Simulation summary

| formula | space group | functional | result | measured |
|---|---|---|---|---|
| orthorhombic BaCdS₂ | Pnma, #62 | r²SCAN and r²SCAN+rVV10 | optical dielectric constant 5.54; ε0 − ε∞ 24.6; n 2.35; birefringence 0.015; sub-bandgap reflectance 0.163; electronic polarizability 15.1 Å³ per formula unit | - |
| CsAlSiO4 | Pna21 | HSE06 hybrid DFT | optical dielectric constant 2.46; n 1.57; birefringence 0.001; sub-bandgap reflectance 0.049; electronic polarizability 8.97 Å³ per formula unit | CsAlSiO4 (phase not stated): refractive index = 1.574 (at 589 nm, optically isotropic) |
| monoclinic tin(II) phenylphosphonate (C₆H₅O₃PSn) | Cc, #9 | r²SCAN and r²SCAN+rVV10 | optical dielectric constant 3.13; ε0 − ε∞ 1.67; n 1.77; birefringence 0.125; sub-bandgap reflectance 0.077; electronic polarizability 18.2 Å³ per formula unit | - |
| Ga3AsTe2Se | Cm | HSE06 hybrid DFT | optical dielectric constant 8.95; n 2.99; birefringence 0.083; sub-bandgap reflectance 0.249; electronic polarizability 32.9 Å³ per formula unit | - |
| wurtzite lithium fluoride | - | r2SCAN meta-GGA | optical dielectric constant 1.83; lowest zone-centre optical mode frequency 152 cm^-1; highest Γ-point phonon frequency including LO–TO splitting 690 cm^-1; average polar-mode frequency ⟨ω⟩ 445 cm^-1 | LiF (Fm-3m): electronic permittivity = 1.9 (table mostly at 300 K) |
| hexagonal W₃Te₂Se₄ | P6̄m2, #187 | HSE06 hybrid DFT | optical dielectric constant 11.9; n 3.45; birefringence 1.464; sub-bandgap reflectance 0.303; electronic polarizability 38.6 Å³ per formula unit | - |
| monoclinic Ba₆TeS₅ | C2/m, #12 | HSE06 hybrid DFT | optical dielectric constant 4.49; n 2.12; birefringence 0.002; sub-bandgap reflectance 0.129; electronic polarizability 52.9 Å³ per formula unit | - |
| triclinic Sc₂VO₅ | P1, #1 | HSE06 hybrid DFT | optical dielectric constant 4.63; n 2.15; birefringence 0.082; sub-bandgap reflectance 0.134; electronic polarizability 11.5 Å³ per formula unit | - |